Computed values

Compound; Space group; Method; Quadrupole coupling size (In) [MHz]; Highest NQR line (In) [MHz]
InCu5Sr; #119; DFT-r2SCAN; 31.8; 5.30